Crystal  Space group  Method  Enthalpy of formation [eV per atom]
GaKP2O7  P21/c, monoclinic  r2SCAN  -2.41